Simulation summary

Crystal & Symmetry & Functional & Theoretical lowest direct energy gap with spin–orbit effects [eV] \\
\hline
beta-Sn2P2O7 & P-1 & r²SCAN & 3.81 \\
CsRb$_3$Bi$_2$O$_5$ & Cm & r²SCAN & 3.19 \\